ScZrRuAg [P4mm]
functional: r2SCAN
free-carrier plasma energy without interband screening: 4.46 eV
lowest bare plasma energy over all polarisations: 4.37 eV
ħω of the lowest plasmon: 12.10 eV
solar absorptivity of the opaque material: 46 %
fraction of daylight transmitted by a 10-nm-thick film: 28 %
width of the energy range where the principal components of Re ε differ in sign: 0.00 eV

ZrPd8 [#139]
functional: r2SCAN
free-carrier plasma energy without interband screening: 4.92 eV
lowest bare plasma energy over all polarisations: 4.69 eV
ħω of the lowest plasmon: 8.66 eV
quasi-static Q_LSPR (−ε1/ε2) at 633 nm: 0.04
solar absorptivity of the opaque material: 37 %
fraction of daylight transmitted by a 10-nm-thick film: 22 %

NbZnGa [#129]
functional: r2SCAN
free-carrier plasma energy without interband screening: 2.79 eV
lowest bare plasma energy over all polarisations: 2.67 eV
ħω of the lowest plasmon: 17.59 eV
solar absorptivity of the opaque material: 46 %
fraction of daylight transmitted by a 10-nm-thick film: 22 %
width of the energy range where the principal components of Re ε differ in sign: 0.00 eV

Na2HfReO6 [#87]
functional: r2SCAN
free-carrier plasma energy without interband screening: 3.37 eV
lowest bare plasma energy over all polarisations: 3.29 eV
ħω of the lowest plasmon: 1.53 eV
transparency bandwidth above the plasmon resonance: 1.64 eV
solar absorptivity of the opaque material: 62 %
fraction of daylight transmitted by a 10-nm-thick film: 97 %

Ta5NbMo6 [#71]
functional: r2SCAN
free-carrier plasma energy without interband screening: 7.72 eV
lowest bare plasma energy over all polarisations: 7.45 eV
ħω of the lowest plasmon: 11.27 eV
quasi-static Q_LSPR (−ε1/ε2) at 633 nm: 0.18
solar absorptivity of the opaque material: 33 %
fraction of daylight transmitted by a 10-nm-thick film: 25 %

VW2MnB4 [#25]
functional: r2SCAN
free-carrier plasma energy without interband screening: 4.32 eV
lowest bare plasma energy over all polarisations: 3.85 eV
solar absorptivity of the opaque material: 41 %
fraction of daylight transmitted by a 10-nm-thick film: 21 %
width of the energy range where the principal components of Re ε differ in sign: 0.00 eV
average interband ε₂ between 800 and 2500 nm: 40

ZrNiP2 [#62]
functional: r2SCAN
free-carrier plasma energy without interband screening: 3.01 eV
lowest bare plasma energy over all polarisations: 2.77 eV
ħω of the lowest plasmon: 19.73 eV
solar absorptivity of the opaque material: 48 %
fraction of daylight transmitted by a 10-nm-thick film: 28 %
width of the energy range where the principal components of Re ε differ in sign: 0.00 eV

Y3ZnIn2 [#164]
functional: r2SCAN
free-carrier plasma energy without interband screening: 3.00 eV
lowest bare plasma energy over all polarisations: 2.92 eV
ħω of the lowest plasmon: 12.55 eV
quasi-static Q_LSPR (−ε1/ε2) at 633 nm: 0.04
solar absorptivity of the opaque material: 43 %
fraction of daylight transmitted by a 10-nm-thick film: 20 %

Au6Zn5Sn [P2/m]
functional: r2SCAN
free-carrier plasma energy without interband screening: 7.27 eV
lowest bare plasma energy over all polarisations: 6.99 eV
ħω of the lowest plasmon: 11.25 eV
quasi-static Q_LSPR (−ε1/ε2) at 633 nm: 1.2
solar absorptivity of the opaque material: 19 %
fraction of daylight transmitted by a 10-nm-thick film: 22 %

Rh3IrZn4 [#123]
functional: r2SCAN
free-carrier plasma energy without interband screening: 7.12 eV
lowest bare plasma energy over all polarisations: 6.60 eV
ħω of the lowest plasmon: 19.39 eV
quasi-static Q_LSPR (−ε1/ε2) at 633 nm: 0.18
solar absorptivity of the opaque material: 34 %
fraction of daylight transmitted by a 10-nm-thick film: 36 %

YCo2GeSi [#107]
functional: r2SCAN
free-carrier plasma energy without interband screening: 3.98 eV
lowest bare plasma energy over all polarisations: 3.31 eV
ħω of the lowest plasmon: 17.14 eV
quasi-static Q_LSPR (−ε1/ε2) at 633 nm: 0.21
solar absorptivity of the opaque material: 46 %
fraction of daylight transmitted by a 10-nm-thick film: 42 %

Ti2Au6In [C2/m]
functional: r2SCAN
free-carrier plasma energy without interband screening: 2.87 eV
lowest bare plasma energy over all polarisations: 2.47 eV
ħω of the lowest plasmon: 11.24 eV
solar absorptivity of the opaque material: 44 %
fraction of daylight transmitted by a 10-nm-thick film: 18 %
width of the energy range where the principal components of Re ε differ in sign: 0.00 eV

VRh2Ir [#63]
functional: r2SCAN
free-carrier plasma energy without interband screening: 5.06 eV
lowest bare plasma energy over all polarisations: 4.81 eV
ħω of the lowest plasmon: 9.47 eV
solar absorptivity of the opaque material: 32 %
fraction of daylight transmitted by a 10-nm-thick film: 5 %
width of the energy range where the principal components of Re ε differ in sign: 0.00 eV

Mn3Fe5 [#65]
functional: r2SCAN
free-carrier plasma energy without interband screening: 3.68 eV
lowest bare plasma energy over all polarisations: 3.27 eV
ħω of the lowest plasmon: 15.53 eV
quasi-static Q_LSPR (−ε1/ε2) at 633 nm: 0.07
solar absorptivity of the opaque material: 38 %
fraction of daylight transmitted by a 10-nm-thick film: 19 %

Pd7Bi2SbAs2 [#139]
functional: r2SCAN
free-carrier plasma energy without interband screening: 4.57 eV
lowest bare plasma energy over all polarisations: 1.80 eV
ħω of the lowest plasmon: 14.32 eV
quasi-static Q_LSPR (−ε1/ε2) at 633 nm: 0.52
solar absorptivity of the opaque material: 32 %
fraction of daylight transmitted by a 10-nm-thick film: 21 %

CoNi2Pd [#123]
functional: r2SCAN
free-carrier plasma energy without interband screening: 6.65 eV
lowest bare plasma energy over all polarisations: 6.01 eV
quasi-static Q_LSPR (−ε1/ε2) at 633 nm: 1.0
solar absorptivity of the opaque material: 25 %
fraction of daylight transmitted by a 10-nm-thick film: 23 %
width of the energy range where the principal components of Re ε differ in sign: 0.00 eV

V2Ir9Cu [#123]
functional: r2SCAN
free-carrier plasma energy without interband screening: 5.03 eV
lowest bare plasma energy over all polarisations: 3.97 eV
quasi-static Q_LSPR (−ε1/ε2) at 633 nm: 0.29
solar absorptivity of the opaque material: 28 %
fraction of daylight transmitted by a 10-nm-thick film: 8 %
width of the energy range where the principal components of Re ε differ in sign: 0.00 eV

Mg2Ir2Si [P4/mbm]
functional: r2SCAN
free-carrier plasma energy without interband screening: 4.79 eV
lowest bare plasma energy over all polarisations: 3.35 eV
ħω of the lowest plasmon: 14.33 eV
solar absorptivity of the opaque material: 48 %
fraction of daylight transmitted by a 10-nm-thick film: 32 %
width of the energy range where the principal components of Re ε differ in sign: 0.86 eV

Ca3Pt2 [#148]
functional: r2SCAN
free-carrier plasma energy without interband screening: 2.52 eV
lowest bare plasma energy over all polarisations: 2.30 eV
ħω of the lowest plasmon: 10.34 eV
quasi-static Q_LSPR (−ε1/ε2) at 633 nm: 0.25
solar absorptivity of the opaque material: 47 %
fraction of daylight transmitted by a 10-nm-thick film: 40 %

La6RuZn5 [#71]
functional: r2SCAN
free-carrier plasma energy without interband screening: 3.06 eV
lowest bare plasma energy over all polarisations: 2.86 eV
ħω of the lowest plasmon: 11.82 eV
quasi-static Q_LSPR (−ε1/ε2) at 633 nm: 0.11
solar absorptivity of the opaque material: 38 %
fraction of daylight transmitted by a 10-nm-thick film: 20 %

BaRhIrB2 [#119]
functional: r2SCAN
free-carrier plasma energy without interband screening: 2.77 eV
lowest bare plasma energy over all polarisations: 2.27 eV
ħω of the lowest plasmon: 12.12 eV
solar absorptivity of the opaque material: 59 %
fraction of daylight transmitted by a 10-nm-thick film: 40 %
width of the energy range where the principal components of Re ε differ in sign: 0.00 eV

Ca2Au4AlSi3 [#115]
functional: r2SCAN
free-carrier plasma energy without interband screening: 5.64 eV
lowest bare plasma energy over all polarisations: 5.58 eV
ħω of the lowest plasmon: 14.68 eV
quasi-static Q_LSPR (−ε1/ε2) at 633 nm: 0.23
solar absorptivity of the opaque material: 39 %
fraction of daylight transmitted by a 10-nm-thick film: 37 %

Ca2Pt4Ga3 [#64]
functional: r2SCAN
free-carrier plasma energy without interband screening: 3.67 eV
lowest bare plasma energy over all polarisations: 3.61 eV
ħω of the lowest plasmon: 13.27 eV
quasi-static Q_LSPR (−ε1/ε2) at 633 nm: 0.46
solar absorptivity of the opaque material: 37 %
fraction of daylight transmitted by a 10-nm-thick film: 31 %

Mg7Au2Ga [#156]
functional: r2SCAN
free-carrier plasma energy without interband screening: 5.53 eV
lowest bare plasma energy over all polarisations: 4.94 eV
ħω of the lowest plasmon: 10.38 eV
quasi-static Q_LSPR (−ε1/ε2) at 633 nm: 0.12
solar absorptivity of the opaque material: 28 %
fraction of daylight transmitted by a 10-nm-thick film: 18 %